Simulation summary

* Cu$_{2}$PdTe$_{6}$ in #162: r2SCAN+rVV10 reflectivity (450 nm) 79 %, reflectivity (550 nm) 82 %, reflectivity (633 nm) 83 %, reflectivity (650 nm) 83 %
* RhPt$_{6}$Ag in #123: r²SCAN reflectivity (450 nm) 69 %, reflectivity (550 nm) 73 %, reflectivity (633 nm) 75 %, reflectivity (650 nm) 76 %
* Nb$_{2}$Ge in #140: r²SCAN reflectivity (450 nm) 53 %, reflectivity (550 nm) 54 %, reflectivity (633 nm) 58 %, reflectivity (650 nm) 58 %
* Mn in P4132: r²SCAN reflectivity (450 nm) 49 %, reflectivity (550 nm) 52 %, reflectivity (633 nm) 54 %, reflectivity (650 nm) 54 %
* Ni$_{2}$RhZn in #65: r²SCAN reflectivity (450 nm) 60 %, reflectivity (550 nm) 64 %, reflectivity (633 nm) 68 %, reflectivity (650 nm) 69 %
* AcScPd$_{2}$Ga$_{2}$ in #164: r²SCAN reflectivity (450 nm) 43 %, reflectivity (550 nm) 42 %, reflectivity (633 nm) 48 %, reflectivity (650 nm) 52 %
* Na6AgBr8 in Fm-3m: r2SCAN+rVV10 reflectivity (450 nm) 8 %, reflectivity (550 nm) 4 %, reflectivity (633 nm) 7 %, reflectivity (650 nm) 8 %
* V$_{6}$Mo$_{5}$Rh in #71: r²SCAN reflectivity (450 nm) 58 %, reflectivity (550 nm) 60 %, reflectivity (633 nm) 64 %, reflectivity (650 nm) 65 %
* Pr$_{2}$Co$_{6}$Al$_{19}$ in #12: r²SCAN reflectivity (450 nm) 50 %, reflectivity (550 nm) 51 %, reflectivity (633 nm) 50 %, reflectivity (650 nm) 50 %
* Sr2NiPt2 in Immm: r²SCAN reflectivity (450 nm) 45 %, reflectivity (550 nm) 48 %, reflectivity (633 nm) 47 %, reflectivity (650 nm) 46 %
* Sc$_{4}$Cd$_{3}$Al in #123: r²SCAN reflectivity (450 nm) 46 %, reflectivity (550 nm) 51 %, reflectivity (633 nm) 54 %, reflectivity (650 nm) 55 %
* RhIr4Al5 in P4/mmm: r²SCAN reflectivity (450 nm) 39 %, reflectivity (550 nm) 43 %, reflectivity (633 nm) 47 %, reflectivity (650 nm) 48 %
* Sr2YPd4Ge3 in P-4m2: r²SCAN reflectivity (450 nm) 42 %, reflectivity (550 nm) 48 %, reflectivity (633 nm) 52 %, reflectivity (650 nm) 52 %
* Sc$_{3}$Au$_{4}$Si$_{4}$ in #71: r²SCAN reflectivity (450 nm) 49 %, reflectivity (550 nm) 51 %, reflectivity (633 nm) 52 %, reflectivity (650 nm) 53 %
* NbMnCo4 in F-43m: r²SCAN reflectivity (450 nm) 55 %, reflectivity (550 nm) 56 %, reflectivity (633 nm) 60 %, reflectivity (650 nm) 60 %
* Co$_{3}$CdN in #221: r²SCAN reflectivity (450 nm) 35 %, reflectivity (550 nm) 44 %, reflectivity (633 nm) 54 %, reflectivity (650 nm) 54 %
* Cu4AgAl3 in Pmma: r²SCAN reflectivity (450 nm) 63 %, reflectivity (550 nm) 61 %, reflectivity (633 nm) 57 %, reflectivity (650 nm) 56 %
* UNpFeIr in #216: r²SCAN reflectivity (450 nm) 63 %, reflectivity (550 nm) 62 %, reflectivity (633 nm) 63 %, reflectivity (650 nm) 63 %
* Rh$_{2}$Cd$_{5}$ in #55: r²SCAN reflectivity (450 nm) 39 %, reflectivity (550 nm) 42 %, reflectivity (633 nm) 50 %, reflectivity (650 nm) 52 %
* Y$_{2}$ZnSi$_{3}$ in #44: r²SCAN reflectivity (450 nm) 50 %, reflectivity (550 nm) 53 %, reflectivity (633 nm) 53 %, reflectivity (650 nm) 54 %
* La2SnSi2 in P4/mbm: r²SCAN reflectivity (450 nm) 53 %, reflectivity (550 nm) 54 %, reflectivity (633 nm) 52 %, reflectivity (650 nm) 53 %
* Tm3Pd4Ge4 in Immm: r²SCAN reflectivity (450 nm) 44 %, reflectivity (550 nm) 47 %, reflectivity (633 nm) 45 %, reflectivity (650 nm) 45 %
* Ba$_{4}$BiTe$_{3}$ in #221: r2SCAN+rVV10 reflectivity (450 nm) 23 %, reflectivity (550 nm) 20 %, reflectivity (633 nm) 19 %, reflectivity (650 nm) 19 %
* Nb$_{2}$AuGa in #123: r²SCAN reflectivity (450 nm) 48 %, reflectivity (550 nm) 52 %, reflectivity (633 nm) 55 %, reflectivity (650 nm) 56 %